Computed values

Q: What does HSE06+BSE give for beta-Zn2P2O7 (No. 12)?
A: The binding energy of the lowest direct exciton is 0.794 eV and the refractive index at 589 nm with excitons is 1.732.

Task: estimate the HSE06+BSE result for CsLiGeF6 (No. 149) (-1.5% biaxial strain in the (0001) plane).
Answer: binding energy of the lowest direct exciton 2.937 eV, energy of the lowest bright exciton 6.518 eV and refractive index at 589 nm with excitons 1.480

Task: estimate the HSE06+BSE result for GeH3Cl (No. 36) (at 1 GPa).
Answer: binding energy of the lowest direct exciton 1.192 eV, energy of the lowest bright exciton 4.987 eV and refractive index at 589 nm with excitons 1.919

Q: What does HSE06+BSE give for LuScC3N6 (No. 8) (remark: doubtful)?
A: The binding energy of the lowest direct exciton is 0.767 eV and the energy of the lowest bright exciton is 2.717 eV.